Simulation summary

ε-Cu3Sn [Pmmn], (010) in-plane biaxial strain of -2.4%
functional: DFT (r2SCAN)
longest Sn–neighbour distance in the first coordination sphere: 2.829 Å
out-of-plane strain normal to (010): 3.096 %

Pd5Pt4Ag [P4/mmm]
functional: DFT (r2SCAN)
Pd 4d PDOS at E_F (states/eV/Pd atom): 1.27
Pt 5d PDOS at E_F (states/eV/Pt atom): 1.54
Ag 4d PDOS at E_F (states/eV/Ag atom): 0.088

NbSi4C5 [I-4]
functional: LAK
electronic DOS in a window of about ±0.2 eV centered on the Fermi energy: 0.367 states/eV per atom

Ca2AuZn2 [C2/m]
functional: DFT (r2SCAN)
CIELAB lightness: 84
CIELAB red-green coordinate a*: 3
CIELAB b* (+ yellow, − blue): 5
colour coordinate C* (CIELAB): 6

Lu2Sc2C3 [I213], temperature: 600, bands: hse06, carriers: holes, doping: 19
functional: r²SCAN's bands fitted to HSE06's (with spin-orbit coupling)
E_CBM − E_VBM of the bands used (HSE06+SOC): 1.14 eV

Ag2Zn3F8 [C2/m]
functional: DFT (r2SCAN)
electron effective mass along an axis tilted 14 degrees from [101]: 0.48 mₑ
electron effective mass along an axis tilted 24 degrees from [10−1]: 0.51 mₑ
electron effective mass along b: 0.53 mₑ

MnNi3Al2 [P-3m1]
functional: DFT (r2SCAN)
density ρ: 6.64 g/cm³

Ag2CdGeS4 [Pmn21], F on S's site, site 2a at 0 0.38 0.87, in the growth that favours it most
functional: r²SCAN with HSE06 band edges
formation energy with the Fermi level at midgap: 0.86 eV

MnNb4C2S4 [P2/m]
functional: DFT (r2SCAN)
Fermi-level density of states: 0.29 per eV per atom

NaCr(CO3)(SO4) [P2_1]
functional: r²SCAN+U
mean Bader basin volume V_Bader of Na: 9.9 Å3
mean Bader basin volume V_Bader of Cr: 8.1 Å3
mean Bader basin volume V_Bader of C: 3.2 Å3
mean Bader basin volume V_Bader of S: 3.4 Å3
mean Bader basin volume V_Bader of O: 15.7 Å3

RbLuCdTe3 [Cmcm]
functional: r²SCAN+rVV10
hull distance: 7 meV per atom
cohesive energy (E_coh): 3.59 eV atom⁻¹
density ρ: 6.09 g/cm³
formation energy E_f calculated with spin–orbit coupling (SOC): -1.201 eV atom⁻¹

divanadium carbide [Pbcn]
functional: DFT (r2SCAN)
CIELAB lightness: 80
CIELAB red-green coordinate a*: 1
CIELAB b* (+ yellow, − blue): 3
colour coordinate C* (CIELAB): 3